First-principles data

- Al₂STe₂ (Imm2, #44): r2SCAN frequency of the lowest Γ-point optical mode (negative values denote imaginary frequencies) 77.57 cm^-1, direction-averaged CLTE at room temperature 8.681 ppm/K, Grüneisen constant γ at room temperature 0.485, Cp(300 K) 112.65 J/(mol K), entropy at 298.15 K 166.00 J/(mol K)
- Ba₂SrSeO₆ (Fm-3m, #225): PET-OMAD-S (machine-learned potential) frequency of the lowest Γ-point optical mode (negative values denote imaginary frequencies) 53.66 cm^-1, direction-averaged CLTE at room temperature 11.85 ppm/K, Grüneisen constant γ at room temperature 1.729, Cp(300 K) 205.6 J/(mol K), entropy at 298.15 K 246.8 J/(mol K)
- ordered Sn₀.₅Si₀.₅S₂ (I-4, #82): PBEsol frequency of the lowest Γ-point optical mode (negative values denote imaginary frequencies) 87.75 cm^-1, ε∞ (isotropic average) 5.887, direction-averaged CLTE at room temperature 13.86 ppm/K, Grüneisen constant γ at room temperature 0.502, Cp(300 K) 65.07 J/(mol K), entropy at 298.15 K 87.75 J/(mol K)
- PbGeSi₄ (Imm2, #44): r2SCAN frequency of the lowest Γ-point optical mode (negative values denote imaginary frequencies) 62.34 cm^-1, direction-averaged CLTE at room temperature 4.023 ppm/K, Grüneisen constant γ at room temperature 0.585, Cp(300 K) 129.12 J/(mol K), entropy at 298.15 K 161.46 J/(mol K)